Computed values

compound	space group	system	theory	remark	result
BiCuSn2Se4	R3m	-	HSE06	-	calculated electronic band gap 0.23 eV
rutile tin dioxide	P42/mnm	point defect V_O	r²SCAN	-	(2+/+) level relative to the valence band maximum 1.40 eV; (+/0) level relative to the valence band maximum 1.52 eV
ordered inverse spinel Mg2MnO4	-	-	r2SCAN+U shifted to the HSE06 gap	-	ordinary refractive index at 589 nm 2.11; refractive index for 589 nm light polarised parallel to the c-axis 2.08
La3AsPSe	C2/c	-	r²SCAN	-	mass density 5.804 g/cm^3; average distance from each atom to its closest neighbor 3.022 Å; a 7.494 Å; lattice parameter b 13.01 Å; c-axis lattice parameter 7.487 Å; β (conventional cell) 109.5 °
Ti15VO24	P1	-	r2SCAN+U	-	C45 1.7 GPa; C46 -1.5 GPa; C56 -12.8 GPa
Sr3Ag2Fe2O5S2	I4/mmm	-	r²SCAN	-	average volume per atom 15.4 Å³/atom
Y2Rh3CuSi4	P-4m2	-	r²SCAN	-	unscreened free-carrier plasma energy ħω_p 4.46 eV; minimum unscreened plasma energy over polarizations 3.12 eV; lowest bulk plasmon energy 17.59 eV; Q_LSP (−ε′/ε″) at 633 nm 0.55; solar absorptance of an opaque sample 37 %; T_vis of a 10 nm film 41 %
Nb6RhIr	Pm-3	-	r²SCAN	-	unscreened free-carrier plasma energy ħω_p 3.94 eV; lowest bulk plasmon energy 14.11 eV; Q_LSP (−ε′/ε″) at 633 nm 0.14; solar absorptance of an opaque sample 33 %; T_vis of a 10 nm film 11 %; mean imaginary part of the interband dielectric function from 800 to 2500 nm 67
AuCuGa2O4	P-6m2	-	HSE06	-	calculated minimum direct band gap 2.949 eV
LuZrSb	I4/mmm	-	r²SCAN	-	compression modulus 86 GPa
Pt2Si (101)/BeSiN2 (010) interface	-	-	r2SCAN+rVV10	this method failed a lab check: work of separation	work per unit area to separate the interface into two free surfaces 1.69 J m⁻²
RbLi2AcBr6	R-3	-	r2SCAN+rVV10	-	calculated electronic band gap 5.21 eV
Ba2BiInO6	Pn-3	-	r²SCAN	-	E_hull 0.0 meV per atom; E_coh 4.72 eV/atom; mass density 7.60 g/cm^3; DFT+SOC formation energy -2.089 eV/atom
Mg2SnVO6	P1	-	r2SCAN+U	-	C24 -1.1 GPa; C25 6.3 GPa; C26 0.1 GPa; C34 1.6 GPa; C35 -4.0 GPa; C36 3.1 GPa
Cs4CdF6	R-3c	-	r²SCAN	-	d_NN(Cd–F) 2.26 Å; d_NN(Cs–F) 2.91 Å
lithium hexafluororhodate(IV) (Li2RhF6)	P42/mnm	neutral point defect V_F, site 8j at 0.3 0.3 0.34, F-rich	r²SCAN	-	E_form 3.13 eV
Ga3Se4	Pnma	-	r2SCAN+rVV10	-	calculated min. direct gap 0.63 eV
K2Th2PuTe6	C2/m	-	r2SCAN+rVV10	-	average volume of potassium atoms by Bader partitioning 22.7 Å^3; average volume of thorium atoms by Bader partitioning 24.3 Å^3; average volume of plutonium atoms by Bader partitioning 24.6 Å^3; average volume of tellurium atoms by Bader partitioning 51.6 Å^3
fluorite-type nickel disilicide	-	-	LDA	-	lowest q = 0 optical phonon frequency ν_opt (minus sign if imaginary) 313.9 cm⁻¹
ordered In0.875Al0.125P	F-43m	-	r2SCAN+rVV10	-	ω_max 410 cm⁻¹; highest LO phonon frequency at Γ 398 cm⁻¹; mean phonon frequency 219 cm⁻¹; Debye temperature from the mean lattice vibrational frequency 420 K; largest phonon DOS gap 68 cm⁻¹; zero-point energy correction 40.8 meV per atom
In4TeSe2S	P3m1	-	SevenNet-l3i5+D3(BJ) (machine-learned potential)	-	elastic stiffness c44 6.40 GPa; VRH Poisson's ratio 0.330
SrHfSb2	R3m	-	HSE06	-	calculated band gap including spin-orbit coupling 0.00 eV
CoCu3	Pm-3m	spins parallel	BEEF-vdW	-	average volume per atom 12.0 Å³/atom
silver thioarsenate (Ag3AsS4)	Pmn21	free holes	HSE06+SOC	-	thermopower S with 1e+18 carriers/cm³ at 600 K 674 uV/K; thermopower S with 1e+19 carriers/cm³ at 600 K 476 uV/K; thermopower S with 1e+20 carriers/cm³ at 600 K 286 uV/K; thermopower S with 1e+21 carriers/cm³ at 600 K 127 uV/K